FeTi₆Zn₂ [P6̄2m] by r²SCAN -> net spin moment 0.0 μB per atom
AuBa₂Zn [Amm2] by r²SCAN -> ħω_p 3.26 eV, √⟨v_F²⟩ 4.15 ×10⁵ m/s, ρ_0λ product 20.7 ×10⁻¹⁶ Ω m², minimum plasma frequency 2.54 eV, max. plasma freq. 3.84 eV, ρ_0λ along the best axis 15.6 ×10⁻¹⁶ Ω m²
InPd₂U₂ [P4/mbm] by r²SCAN (remark: metallic, and in good metals electrons carry most of the heat) -> ratio of bulk to shear moduli (K/G) 2.79, speed of sound (longitudinal) 3.40 km s⁻¹, shear wave velocity 1.67 km s⁻¹, mean sound velocity v_m 1.88 km s⁻¹, Debye temperature θ_D 197 K, minimum lattice thermal conductivity 0.47 W/(m·K)
ordered AlP₀.₅As₀.₅ [Pmn2₁] by r²SCAN+D4+SOC (remark: doubtful: it includes the strain energy of another functional's geometry) -> formation energy from the elements -0.7 eV atom⁻¹
BaCrS₃ [Immm], double counting: following, bands: pbesol, kelvin: 600 by PBEsol+DMFT at 600 K -> relative spectral weight of the magnetic ions at the poorer edge of that gap 0.00 %
AgCd2GaS4 [Pmn21] by r²SCAN+D4 -> formation energy from the elements -0.8 eV atom⁻¹
Cl₃Cr₃I₄Se [P3m1] by r²SCAN+U+rVV10 -> site-projected magnetic moment of Cr 2.94 μB, site-projected magnetic moment of Se -0.23 μB, site-projected magnetic moment of Cl -0.03 μB
ZnSc2Se4 [Fd-3m] by r²SCAN -> nearest-neighbour bond length d(Zn–Se) 2.47 Å, nearest-neighbour bond length d(Sc–Se) 2.70 Å
HfScSn₄ [Amm2] by r²SCAN -> rigidity modulus 47.3 GPa, tensile modulus 118 GPa, Poisson's coefficient ν 0.25, calculated density 8.37 g cm⁻³, bulk modulus B 78.5 GPa, universal elastic anisotropy (A_U) 0.42
Ba4As4Se11 [Pnnm] by r²SCAN+rVV10 -> average volume per atom 29 Å^3/atom
In₂La₆RhRu [R3̄] by r²SCAN -> average volume per atom 33 Å^3/atom
C₅H₆Cl₂GaN [P1̄] by r²SCAN+rVV10 -> Ga 4p PDOS per atom integrated over occupied states 1.2, gallium 4p band centre (filled states only, valence band top at zero) -2.06 eV, C 2p PDOS per atom integrated over occupied states 2.8, carbon 2p band centre (filled states only, valence band top at zero) -4.18 eV, Cl 3p PDOS per atom integrated over occupied states 5.5, chlorine 3p band centre (filled states only, valence band top at zero) -0.98 eV
CsHoS₄Si [P2₁2₁2₁] by r²SCAN+rVV10 and r²SCAN -> elastic modulus c11 60.1 GPa, elastic modulus c12 16.6 GPa, elastic modulus c13 11.0 GPa, elastic modulus c22 77.6 GPa, elastic modulus c23 11.7 GPa, elastic modulus c33 51.8 GPa
Ag₂O₄SiZn [I4̄] by r²SCAN+SOC (remark: The undoped crystal's own electrons and holes change the coefficient by 10 μV/K or more up to 10¹⁸ per cm³ at 600 K and up to 10¹⁹ at 900 K, and the second set's often at heavier doping and lower temperature too. Those values, of which some even have their sign reversed, hang on the gap, and on giving electrons and holes the same relaxation time. r2SCAN usually makes a gap too narrow. HSE06 gives these bands a gap of 2.06 eV) -> intrinsic conductivity per unit relaxation time (σ/τ) at T = 600 K 0.0039 ×10¹⁸ per Ω m s, intrinsic conductivity per unit relaxation time (σ/τ) at T = 900 K 0.11 ×10¹⁸ per Ω m s
KLuO₂ [R3̄m] by r²SCAN -> average phonon frequency of the K atoms 152 cm-1, average phonon frequency of the Lu atoms 137 cm-1, average phonon frequency of the O atoms 379 cm-1
Ag₃La₂Ni₃Sr [P6̄2m] by PBEsol -> average volume per atom 22 Å^3/atom
Cu₂FePd₈ [C2/m], biaxially strained by -2% in the (001) plane by r²SCAN -> calculated bandgap 0.0 eV
Ag₂Ca₂SSe₄Zr [Cm] by GW (G0W0 from r²SCAN) -> calculated lowest direct band-gap energy E_dir 1.375 eV
Ca2RhN2 [I4/mmm] by r²SCAN -> calculated density 4.43 g cm⁻³
Ga₄O₇Sn [Pmn2₁] by r²SCAN -> Sn 5p PDOS per atom integrated over occupied states 1.0, tin 5p band centre (filled states only, valence band top at zero) -2.47 eV, O 2p PDOS per atom integrated over occupied states 5.0, oxygen 2p band centre (filled states only, valence band top at zero) -3.01 eV
rutile O₂V [P4₂/mnm] by mBEEF -> average DOS within approximately ±0.4 eV of the Fermi level 0.436 states/eV per atom, spin polarization near the Fermi level 99.86 %, maximum site-projected spin moment 1.183 μB
AuGaO₈Se₂ [C2/m] by RPA@r²SCAN -> formation energy from the elements -0.8 eV atom⁻¹
Br₈CoNa₆ [R3̄m] by r²SCAN+U+rVV10 -> hull distance 14 meV atom⁻¹, calculated density 3.49 g cm⁻³
BaRu2O6 [Pbam] by r²SCAN -> electron mass parallel to the c-axis 2.1 mₑ, m_e* along b 2.6 mₑ, electron effective mass along a 10 mₑ